CsSb(BO3)2 in R-3c by r²SCAN → unit cell volume (hexagonal axes, Z = 6) 868.8 Å³
Si2GeN4 in P2_1/m, #11 by r²SCAN → unit cell volume (14 atoms) 155.2 Å³, volume per atom 11.09 Å³
CaOF in C2/m, #12 by LAK → unit cell volume (12 atoms) 159.6 Å³, volume per atom 13.30 Å³
baddeleyite-type TiO2 in P2_1/c, #14 by r2SCAN+D3(BJ) → unit cell volume (Z = 4) 114.8 Å³, volume per atom 9.565 Å³
MgPbSe2 (magnesium lead selenide) in Pmn2_1, #31 by r²SCAN → unit cell volume 217.6 Å³, number of formula units Z 2, volume per atom 27.20 Å³
Cu3Al2 intermetallic in R-3m, #166 by r²SCAN → unit cell volume (hexagonal axes) 188.8 Å³, number of formula units Z 3
CaCu2In2 intermetallic in C2/m, #12 by r²SCAN → unit cell volume (Z = 2) 211.4 Å³, volume per atom 21.14 Å³
Nb7Sn intermetallic in I4/mmm, #139 by MACE-MPA-0 (machine-learned potential) → unit cell volume (16 atoms) 296.5 Å³, volume per atom 18.53 Å³
MgLaAg2Zn2 intermetallic in P-3m1, #164 by PET-MAD-S 1.6 (machine-learned potential) → unit cell volume (6 atoms) 123.3 Å³
Ag4Cu3Al in I4/mmm by OFR2 → unit cell volume 231.4 Å³, number of atoms in the cell 16, volume per atom 14.46 Å³
MgAl2HfO6 (magnesium aluminum hafnium oxide) in R3, #146 by MACE-MPA-0 (machine-learned potential) → unit cell volume (hexagonal axes) 299.8 Å³, number of formula units Z 3, volume per atom 9.994 Å³
MgCd3HgTe5 (magnesium cadmium mercury telluride) in Cm, #8 by GGA-PBEsol → unit cell volume 682.5 Å³, number of formula units Z 2, volume per atom 34.13 Å³